With DFT-HSE06, we obtain for BaGe2 (P6/mmm, no. 191) a cell volume (3 atoms) of 84.74 Å³ and a volume per atom of 28.25 Å³. Calculations on ferroelectric LiNbO3 with DFT-PBEsol yield a unit cell volume (hexagonal axes) of 315.0 Å³ and a number of formula units Z of 6. With DFT (LDA), we obtain for Zr2PdSb3 (P-4m2) a unit cell volume of 127.8 Å³ and a number of atoms in the cell of 6. With DFT-r2SCAN, we obtain for Cs2CaCl4 (I4/mmm, no. 139) a volume of the conventional unit cell (14 atoms) of 501.1 Å³. With DFT-r2SCAN, we obtain for TbZnSbO (P4/nmm, no. 129) a unit cell volume (8 atoms) of 156.6 Å³ and a volume per atom of 19.57 Å³. With DFT-PBEsol, we obtain for Zr8SiC3 (R-3m, no. 166) a unit cell volume (hexagonal axes, 36 atoms) of 658.9 Å³ and a volume per atom of 18.30 Å³. With HSEsol, we obtain for BaAlF6 (Fm-3m, no. 225) a unit-cell volume (Z = 4) of 659.4 Å³. Calculations on HfV14W (Cmmm, no. 65) with DFT-r2SCAN yield a volume of the conventional unit cell of 454.4 Å³ and a number of formula units Z of 2. Calculations on GdRhSb2 (P4/nmm, no. 129) with PBE+U yield a unit-cell volume (8 atoms) of 188.2 Å³ and a volume per atom of 23.52 Å³. With DFT-PBEsol, we obtain for BeZnTe2 (Pna2_1, no. 33) a unit-cell volume (Z = 4) of 395.5 Å³ and a volume per atom of 24.72 Å³. Calculations on Hf2RuCu (Fm-3m, no. 225) with r²SCAN+SOC yield a volume of the conventional unit cell of 269.7 Å³ and a number of atoms in the cell of 16. With DFT-PBEsol, we obtain for Sc4MgCdS8 (F-43m) a volume of the unit cell (56 atoms) of 1200 Å³.